Simulation summary

Task: estimate the r2SCAN+U result for Cr2Ti6O15 [P-1].
Answer: theoretical minimum vertical gap between the valence and conduction bands 1.76 eV

Task: estimate the r2SCAN and r2SCAN+rVV10 result for BaSb2S4 [P21/c].
Answer: electronic dielectric constant 7.69, lattice contribution to the static dielectric constant 22.0, real part of the refractive index 2.77, double refraction 0.405, sub-gap reflectivity R 0.221 and high-frequency polarizability α∞ 30.6 Å³ per formula unit

Task: estimate the r2SCAN with spin–orbit coupling result for CuAuAl2O4 [P-6m2] (remark: The undoped crystal's own electrons and holes change the coefficient by 10 μV/K or more up to 10¹⁸ per cm³ at 900 K, and the second set's often at heavier doping and lower temperature too. Those values hang on the gap, and on giving electrons and holes the same relaxation time. r2SCAN usually makes a gap too narrow. HSE06 gives these bands a gap of 2.11 eV).
Answer: 900 K intrinsic carrier concentration 8.3e+16 per cm³

Q: What does r2SCAN+U give for AgCoF4 [C2/m]?
A: The maximum spin moment within an atomic sphere is 3.04 Bohr magnetons.

Q: What does r2SCAN+rVV10 give for SnCl2·2H2O [P21/c]?
A: The energy above the convex hull is 0.0 meV per atom, the cohesion energy is 3.48 eV/atom, the ρ_calc is 2.92 g/cc and the E_form (SOC) is -1.133 eV/atom.
In experiments on it, the density is 2.71 g/cm³ and the formation enthalpy is -945.4 kJ/mol for SnCl2(H2O)2 (298.15 K).

Task: estimate the DFT (r2SCAN) result for Nb2P5 [Pnma].
Answer: single-crystal elastic constant C11 296 GPa, single-crystal elastic constant C12 109 GPa, single-crystal elastic constant C13 80.3 GPa, single-crystal elastic constant C22 208 GPa, single-crystal elastic constant C23 71.0 GPa and single-crystal elastic constant C33 320 GPa

Task: estimate the DFT (r2SCAN) result for La2Rh3CuGa4 [P-4m2].
Answer: ρλ along the worst axis 31.5 ×10⁻¹⁶ Ω m²

Task: estimate the r2SCAN with HSE06 band edges result for Mg on In's site in In2MoO6 [P42/mnm] (remark: further charges may be stable).
Answer: number of unpaired electrons in the 0 charge state 1 and number of unpaired electrons in the -1 charge state 0.00

Task: estimate the DFT (PBEsol) result for InAlPSb [Pmm2].
Answer: formation energy per atom -0.20 eV/atom

Q: What does optB88-vdW give for Sn4SiGe3 [R3m] (+0.75% uniaxial strain along [0001])?
A: The theoretical E_gap is 0.00 eV.

Task: estimate the DFT (r2SCAN) result for FeRh6Al [C2/m].
Answer: B0 242 GPa

Q: What does rev-vdW-DF2 give for a freestanding sheet of Ta2CSeTe (parallel bilayer, Te-on-Ta stacking)?
A: The DOS near EF (about ±0.2 eV) is 0.179 states/eV per atom.

Q: What does DFT (r2SCAN) give for ScTa3Nb5 [Imm2]?
A: The mean interatomic distance between tantalum and its 8 nearest neighbouring atoms is 2.882 Å.

Task: estimate the DFT (PBEsol) result for CdSiBi2 [I-42d] (+2% axial strain along [100] at fixed cross-section).
Answer: theoretical E_gap 0.00 eV

Q: What does r2SCAN+U+rVV10 give for FeTeBr7 [P1]?
A: The Weiss temperature θW is -20 K.

Task: estimate the r2SCAN with HSE06 band edges result for Cu_As in KCu4AsS4 [P21] (in the growth limit that most favours this defect).
Answer: charge-state -2 formation energy (EF at the VB maximum) 3.56 eV, charge-state -3 formation energy (EF at the VB maximum) 5.84 eV and charge-state -4 formation energy (EF at the VB maximum) 7.78 eV